| Formula | Space group | Functional | Remark | Result |
|---|---|---|---|---|
| In3GaAlN5 | R3m | PBEsol | - | volume of the unit cell (hexagonal axes) 408.4 Å³; number of formula units Z 3 |
| tetragonal TaSiGe₂ | P-4m2 | PBEsol | - | volume of the unit cell (Z = 1) 92.62 Å³; volume per atom 23.16 Å³ |
| HfNi4Ru | F-43m | r2SCAN | - | volume of the unit cell 299.8 Å³; number of formula units Z 4 |
| tetragonal Cs₂TaOBrCl₄ | I4mm | r2SCAN | - | volume of the unit cell 571.1 Å³; number of formula units Z 2 |
| cubic Fe₂Rh | Fd-3m | rSCAN | - | volume of the unit cell 304.5 Å³; number of formula units Z 8 |
| β-UO₃ | - | PBEsol | - | volume of the unit cell 608.0 Å³; number of atoms in the cell 40 |
| ilmenite-type TlSbO₃ | - | r2SCAN+rVV10 | - | volume of the unit cell (hexagonal axes, Z = 6) 516.9 Å³ |
| CuZn2As2O8 | P-1 | r2SCAN | - | volume of the unit cell (Z = 1) 155.8 Å³; volume per atom 11.99 Å³ |
| L10 PtHg | - | r2SCAN | - | volume of the unit cell (Z = 1) 35.18 Å³ |
| Mo3Se4Te2 | P-3m1 | rev-vdW-DF2 | - | volume of the unit cell 198.0 Å³; number of atoms in the cell 9 |
| tetragonal Mn₂Cu₂N | P4/mmm | MACE-MPA-0 (machine-learned potential) | - | volume of the unit cell 58.64 Å³; number of formula units Z 1 |
| orthorhombic Lu₂S₃ | Fddd | PBEsol | - | volume of the unit cell 1861 Å³; number of atoms in the cell 80; volume per atom 23.26 Å³ |
| BaSnS3 | P212121 | HSE06 | - | volume of the unit cell 603.0 Å³; number of formula units Z 4 |
| monoclinic PdInF₅ | C2/c | r2SCAN | - | volume of the unit cell 408.0 Å³; number of atoms in the cell 28 |
| monoclinic Bi₂InSe₄Cl | C2/m | PET-MAD-S 1.6 (machine-learned potential) | doubtful: it relaxed to a cell whose proportions differ from the given one's by over 8% | volume of the unit cell 440.6 Å³; number of formula units Z 2 |
| rock-salt InSb | - | r2SCAN | - | volume of the unit cell (Z = 4) 225.6 Å³ |
| trigonal ordered In₀.₅Sc₀.₅N | P3m1 | LDA | - | volume of the unit cell 56.97 Å³; number of atoms in the cell 4 |
| beta-ThSi₂ | - | r2SCAN | - | volume of the unit cell 61.24 Å³; number of atoms in the cell 3 |
| monoclinic Fe₂Pd₈Pt | C2/m | r2SCAN | - | volume of the unit cell 321.2 Å³; number of formula units Z 2; volume per atom 14.60 Å³ |
| tetragonal Ga₃SbAs₂ | I-4m2 | PBE+D3 | - | volume of the unit cell 306.0 Å³; number of atoms in the cell 12 |
| hexagonal BP | P-6m2 | SevenNet-l3i5 (machine-learned potential) | - | volume of the unit cell (2 atoms) 21.73 Å³ |
| rutile-type TaO₂ | - | PBEsol | - | volume of the unit cell 70.07 Å³; number of atoms in the cell 6 |
| orthorhombic SnTi₂O₆ | C222 | SevenNet-0 (machine-learned potential) | - | volume of the unit cell 386.0 Å³; number of formula units Z 2 |
| tetragonal La₂Pd₃CuGa₄ | P-4m2 | r2SCAN | - | volume of the unit cell 193.7 Å³; number of atoms in the cell 10 |
| triclinic RbMnO₂ | P-1 | r2SCAN | - | volume of the unit cell (Z = 6) 409.2 Å³ |
| tetragonal Si₅C | I-4m2 | HSE06 | - | volume of the unit cell (Z = 2) 196.8 Å³ |
| orthorhombic MnRhB₂ | Amm2 | r2SCAN | - | volume of the unit cell 75.04 Å³; number of formula units Z 2; volume per atom 9.380 Å³ |
| orthorhombic Ag₂AlBS₄ | P222₁ | r2SCAN | - | volume of the unit cell (16 atoms) 298.2 Å³; volume per atom 18.64 Å³ |
| rhombohedral ScInS₂ | R-3m | HSE06 | - | volume of the unit cell (hexagonal axes) 273.1 Å³; number of formula units Z 3 |
| TiSCl | Pmmn | HSE06+D3 | - | volume of the unit cell (Z = 2) 120.0 Å³ |
| cubic Sr(NO₃)₂ | Pa-3 | r2SCAN | - | volume of the unit cell 469.1 Å³; number of atoms in the cell 36 |
| Sr2Rh2Pd | Immm | r2SCAN | - | volume of the unit cell 227.5 Å³; number of atoms in the cell 10 |